[r2SCAN] Cu2YCa2Si2S (space group P63/mmc): phonon-limited resistivity at 300 K along the best direction = 18.80 μΩ cm